First-principles data

compound	space group	system	method	remark	result
AuIrO2	#194	in the AuAlO2 lattice	LDA+U	without LO-TO splitting	highest Γ-point phonon frequency 809 cm⁻¹
half-Heusler ZrCoBi(111) surface	-	Bi-terminated, with Co beneath, from the bulk band edges	HSE06	-	E_vac − E_CBM 3.69 eV
Y2AuIn	#123	-	r²SCAN	-	shear modulus μ 33.3 GPa; Young's modulus E 87.0 GPa; Poisson ratio 0.30; calculated density 8.17 g/cc; incompressibility K 74.3 GPa; universal elastic anisotropy index 0.37
BiMnCrO6	#102	-	r2SCAN+U	-	ΔE_hull 101 meV/atom; calculated density 6.97 g/cc; spin-orbit-corrected formation energy per atom -1.591 eV per atom
CdAlSbSe	#24	-	r²SCAN	-	calculated density 4.87 g/cc; energy relative to the most stable decomposition products 41 meV/atom; cohesive energy E_c 2.94 eV per atom
La2WO6	#19	-	r²SCAN	signs depend on the cell's orientation	lattice-mediated part of the Pockels coefficient r41 -0.21 pm/V; lattice-mediated part of the Pockels coefficient r52 -0.11 pm/V; lattice-mediated part of the Pockels coefficient r63 -0.02 pm/V
Hf3VAl2C2	#156	-	HSE12	doubtful: the average over energy may be far from the value at the Fermi level itself, and can even change the other way	near-Fermi-level density of states (DOS, window half-width ≈ 0.2 eV) 0.252 states/eV per atom
ThNiAl4Si2	P4/mmm	-	r²SCAN	-	N(E_F) with SOC 0.44 per eV per atom
Ba2CdF6	#139	-	HSE06	doubtful: two programs disagree under PBEsol	c-axis length 15.83 Å
SrIn2SnO6	R-3	-	r²SCAN	-	root-mean-square displacement of strontium along the c axis at 298 K 0.074 Å; rms displacement of Sr perpendicular to c at 298 K 0.100 Å; root-mean-square displacement of indium along the c axis at 298 K 0.086 Å; rms displacement of In perpendicular to c at 298 K 0.061 Å; root-mean-square displacement of tin along the c axis at 298 K 0.082 Å; rms displacement of Sn perpendicular to c at 298 K 0.056 Å
monoclinic copper germanium sulphide	-	Cu-on-Ge antisite (Cu_Ge), growth conditions giving the lowest defect formation energy	r2SCAN with HSE06 band edges	further charges may be stable	defect formation enthalpy with the Fermi energy at midgap 1.44 eV
La3H3I2ClBr3	#8	-	rVV10	-	direction-averaged hole mass m_h (harmonic mean) 2.402 m₀; G_Hill 14.51 GPa; aggregate Young's modulus Y (VRH) 36.48 GPa; ν_VRH 0.257